CaHgBr2 (R-3m) | r2SCAN+rVV10 | E_hull: 98 meV atom⁻¹ | atomization energy per atom: 3.11 eV per atom | ρ: 4.84 g/cc | formation energy per atom including spin-orbit coupling: -1.600 eV per atom
TiAgB (Cmcm), +1.2% biaxial strain in the (100) plane | MACE-MPA-0 (machine-learned potential) (remark: without LO-TO splitting) | highest-frequency Γ mode without LO–TO splitting: 786 cm⁻¹